First-principles data

formula, symmetry, theory, result
Sn2Ge2S7Se, P3m1, PET-OMAD-S+D3(BJ) (machine-learned potential), unit-cell volume 238.1 Å³; number of atoms in the cell 12
La3Ir2CuIn3, P-62m, DFT-r2SCAN, unit cell volume (Z = 1) 208.2 Å³
Zr2Nb2Si3, C2/m, r2SCAN+rVV10, unit cell volume (14 atoms) 250.6 Å³
CdZn6Te7, R3m, PET-OMAD-S (machine-learned potential), unit cell volume (hexagonal axes) 1212 Å³; number of formula units Z 3